HfK2O6Re (space group Fm-3m) by vdW-DF-cx -> magnetic moment 0.00 μB per formula unit
O8PbRu3 (space group Immm) by r2SCAN meta-GGA -> magnetic moment 2.00 μB per formula unit
HN71W4 (space group P1) by HSE06+D3 (remark: the magnetic order is undecided) -> magnetic moment 2.00 μB per formula unit
HgSeTl (space group C2/m) by r2SCAN meta-GGA -> magnetic moment 0.00 μB per formula unit
Mn4Co5 (space group I4/mmm) by HSE03 (remark: another spin order may be lower) -> magnetic moment 22.92 μB per formula unit
InMnO8V2 (space group C2/m) by DFT (PBE) (remark: another spin order may be lower) -> magnetic moment 4.00 μB per formula unit
NdMgPO (space group R-3m) by TASK (remark: another spin order may be lower) -> magnetic moment 3.0 μB per formula unit
CeZr6Sn16TcO48 (space group C2/m) by r2SCAN meta-GGA (remark: the magnetic order is undecided) -> magnetic moment 3.00 μB per formula unit